{"compound": "TaCoB₃", "space_group": "Cmcm, no. 63", "method": "r²SCAN", "unit cell volume [Å³]": 172.0, "number of formula units Z": 4}